Simulation summary

Q: What does r²SCAN+rVV10 give for melt-quenched amorphous Lu/Sc-doped Ta$_2$O$_5$ (13 cation % Lu and 11 cation % Sc) (remark: a learned potential made the glass)?
A: The density (d) is 7.477 g/cm³, the elastic modulus is 97.677 GPa, the avg. CN of cations is 5.793, the mean bond length is 2.023 angstrom and the formation energy per atom is -3.182 eV atom⁻¹.

Q: What does PBEsol give for Rb$_2$TlGaSe$_6$ (rubidium thallium gallium selenide) [Cm, No. 8]?
A: The theoretical density is 5.092 g/cm³, the average nearest-neighbor distance is 2.763 angstrom, the length of lattice vector a is 10.71 angstrom, the unit-cell parameter b is 7.899 angstrom, the c is 7.088 angstrom and the angle β between the conventional lattice vectors a and c is 90.62 deg.